When triclinic CsHg2MnBr8 (P-1) is calculated with r²SCAN+U+rVV10, the electrons per atom (filled shells, Cs 5p) is 6.0, the band centre from the valence band top (filled shells, Cs 5p) is -6.91 eV, the electrons per atom (filled shells, Hg 5d) is 10, the band centre from the valence band top (filled shells, Hg 5d) is -5.96 eV, the electrons per atom (filled shells, Mn 3d) is 5.2 and the band centre from the valence band top (filled shells, Mn 3d) is -3.74 eV.

We ran r²SCAN on a (10-10)-oriented trigonal BaZnO2 surface (P3_121) (ZnO termination above ZnO, from the bulk band edges) and found that its surface electron affinity is 2.53 eV.

We ran MS-B86bl on a (10-10) thin film of SrPtZn (about 12 Å thick (on the ordered crystal's own axes)) and found that its work function is 2.11 eV.

We ran r²SCAN+rVV10 on monoclinic UIBr6 (C2/m) and found that its mean Bader charge (U) is 2.25 e, its mean Bader charge (I) is 0.26 e and its mean Bader charge (Br) is -0.42 e.

We ran HSE06+SOC on n-type conduction in rhombohedral ordered Sn0.5Ge0.5Te (R-3m) and found that its Seebeck coefficient at 900 K (doping 1e+18 per cm³) is 37 μV/K, its Seebeck coefficient at 900 K (doping 1e+19 per cm³) is -112 μV/K, its Seebeck coefficient at 900 K (doping 1e+20 per cm³) is -284 μV/K and its Seebeck coefficient at 900 K (doping 1e+21 per cm³) is -173 μV/K.

We ran r²SCAN on a (0 0 1)-oriented tetragonal YCuSb2 surface (P4/nmm) (a half layer of Sb termination above Y) and found that its tensile surface stress averaged over directions is 0.3 N/m.

When RbNdO2 (R-3m) is calculated with HSE06, the electronic permittivity is 3.41, the refractive index is 1.85, the birefringence is 0.127, the reflectance below the gap is 0.088 and the electronic polarisability is 8.03 Å³ per formula unit.

We ran r²SCAN on tetragonal ZnGa2S4 (P-42m) and found that its elastic constant (C11) is 89.1 GPa, its elastic constant (C12) is 53.3 GPa, its elastic constant (C13) is 39.8 GPa, its elastic constant (C33) is 83.3 GPa, its elastic constant (C44) is 44.7 GPa and its elastic constant (C66) is 58.1 GPa.